First-principles data

Within MACE-MPA-0 (machine-learned potential), SrAgCuGe2 in F222, no. 22 is found to have a unit cell volume (20 atoms) of 415.6 Å³. Within vdW-DF3-opt1, Sr3CaSn2O8 in Pm is found to have a cell volume V of 200.1 Å³ and a number of formula units Z of 1. Within DFT (PBEsol), CuNb2S6 in P-1, no. 2 is found to have a cell volume V of 188.3 Å³ and a number of formula units Z of 1. Within MACE-MPA-0 (machine-learned potential), Co4HfZrSi4 in Cmmm, no. 65 is found to have a unit cell volume of 270.6 Å³ and a number of formula units Z of 2. Within r²SCAN+D3(BJ), 3R-tantalum diselenide is found to have a volume of the unit cell (hexagonal axes) of 198.7 Å³, a number of atoms in the cell of 9 and a volume per atom of 22.08 Å³. Within vdW-DF-cx, Yb in Fm-3m is found to have a unit-cell volume of 130.0 Å³ and a number of atoms in the cell of 4. Mg3Sc2Ru in P4/mmm, no. 123 was studied in r²SCAN+SOC, where its cell volume V (Z = 1) equals 125.6 Å³. Ru3Ga in I4/mmm, no. 139 was studied in DFT (PBEsol), where its conventional cell volume (Z = 2) equals 107.9 Å³. Within r²SCAN+rVV10, Th2H2TeS2 in R-3m, no. 166 is found to have a unit cell volume (hexagonal axes) of 455.3 Å³ and a number of formula units Z of 3. magnesium acetylide (MgC2) in C2/m, no. 12 was studied in hybrid DFT (HSE06), where its conventional cell volume equals 144.7 Å³, its number of atoms in the cell equals 12 and its volume per atom equals 12.06 Å³. CuAlSi2P4 in I-4, no. 82 was studied in DFT (r2SCAN), where its unit cell volume (16 atoms) equals 295.4 Å³ and its volume per atom equals 18.46 Å³. Within rVV10, AgAuS2 in C2/m, no. 12 is found to have a volume of the conventional unit cell of 170.8 Å³ and a number of atoms in the cell of 8.